Crystal & Space group & Case & Method & Remark & Result \\
\hline
orthorhombic copper germanium selenide & - & (011) slab, top layer a half layer of Cu, then Se and Cu & r2SCAN & - & work function Φ 4.45 eV \\
Li4OsH6 & R-3c & - & r2SCAN & - & hull distance 0.0 meV/atom; atomization energy per atom 3.06 eV/atom; mass per unit volume 3.80 g/cc; spin-orbit-corrected formation energy per atom -0.469 eV/atom \\
Sc$_2$TiAuO & P4/mmm & - & r2SCAN & - & compression modulus 138 GPa \\
ordered Ag$_2$Se$_{0.5}$S$_{0.5}$ & I4$_1$md & - & r2SCAN+rVV10 & - & conduction-band density-of-states effective mass 0.24 m₀; conduction-band effective DOS at 300 K 3e+18 cm⁻³; energy distance from the lowest conduction band to the next 1.44 eV; m$_h$* 1.0 m₀; hole DOS mass m$_{dh}$ 1.6 m₀; N$_V$ (300 K) 5.1e+19 cm⁻³ \\
chromium(II) orthosilicate (Cr$_2$SiO$_4$) & P4$_2$/mcm & - & r2SCAN+U & - & G 49 GPa; modulus of elasticity in tension 128 GPa \\
AuTeSe & P3m1 & - & r2SCAN+rVV10 & - & average QTAIM atomic volume of Au 21.1 Å³; average QTAIM atomic volume of Te 25.6 Å³; average QTAIM atomic volume of Se 22.7 Å³ \\
Ca$_2$Pd$_2$Si & Immm & same cell size and shape as La$_2$Pd$_2$Si & r2SCAN+SOC & doubtful & density of states within about 0.2 eV of the Fermi energy 0.510 states/eV per atom \\
oP10-iron tetraboride & - & (010) slab, film thickness 7.9 Å & r2SCAN & doubtful & work function Φ 5.73 eV \\